DFT-r2SCAN predicts that tetragonal Al1 Mn3 V2 (P4/mmm, #123) has a bulk modulus B0 of 86 GPa.
DFT-r2SCAN gives Ti3Ni5B2 (P4/mbm) a bulk modulus B0 of 206 GPa.
r2SCAN+rVV10 predicts that tetragonal C24H20BNa (NaTPB) (I-42m, #121) has a bulk modulus B0 of 12 GPa.
MACE-MPA-0 (machine-learned potential) gives tetragonal Cu1 Fe2 Ta3 (P4/mmm, #123) a bulk modulus B0 of 172 GPa.
DFT-r2SCAN gives tetragonal S4 Ti5 (I4/m, #87) a bulk modulus B0 of 102 GPa.
r2SCAN+rVV10 gives orthorhombic Au1 Ge1 Te1 (Pmn21, #31) a bulk modulus B0 of 38 GPa.
r2SCAN+rVV10 predicts that CaBiIn2Te4 (P2/m) has a bulk modulus B0 of 41 GPa.
DFT-r2SCAN predicts that HfRu3Ga2 (P-3m1) has a bulk modulus B0 of 220 GPa.
DFT-r2SCAN predicts that Sr2PdAu3Zn4 (P-4m2) has a bulk modulus B0 of 76 GPa.
DFT-r2SCAN gives monoclinic P2 Pt1 S3 Y6 (C2/m, #12) a bulk modulus B0 of 87 GPa.
MACE-MPA-0 (machine-learned potential) predicts that tetragonal Cu1 Np1 O1 Sb1 (P4/nmm, #129) has a bulk modulus B0 of 83 GPa.
DFT-r2SCAN predicts that monoclinic Cu2 In2 S3 Se1 (C2, #5) has a bulk modulus B0 of 70 GPa.
SevenNet-l3i5 (machine-learned potential) predicts that Nb3Ru4Cu (I4/mmm) has a bulk modulus B0 of 232 GPa.
DFT-r2SCAN predicts that monoclinic Sr3TeO6 (strontium orthotellurate) (P21/c, #14) has a bulk modulus B0 of 113 GPa.
DFT-r2SCAN predicts that LaRu6Ge3Si (P-6m2) has a bulk modulus B0 of 202 GPa.
DFT-r2SCAN gives orthorhombic Ba1 Ge1 In2 Mg1 (Imm2, #44) a bulk modulus B0 of 43 GPa.
r2SCAN+rVV10 predicts that rhombohedral In1 S2 Y1 (R3m, #160) has a bulk modulus B0 of 44 GPa.
DFT-r2SCAN predicts that cubic C1 Ga2 Nb4 (Fd-3m, #227) has a bulk modulus B0 of 205 GPa.
DFT-r2SCAN predicts that tetragonal Ir4 Pt1 V5 (P4/mmm, #123) has a bulk modulus B0 of 274 GPa.
DFT-r2SCAN predicts that NbFe5 (F-43m) has a bulk modulus B0 of 171 GPa.
r2SCAN+rVV10 gives rhombohedral I2 O1 Pa1 (R3m, #160) a bulk modulus B0 of 44 GPa.
DFT-r2SCAN predicts that Sc3Au2Ga (P4/mmm) has a bulk modulus B0 of 104 GPa.
MEAM (force field) gives monoclinic Co4 Fe1 Ni8 (C2/m, #12) a bulk modulus B0 of 197 GPa.
DFT-r2SCAN gives hexagonal Co1 Ga2 H10 Zr6 (P-62c, #190) a bulk modulus B0 of 131 GPa.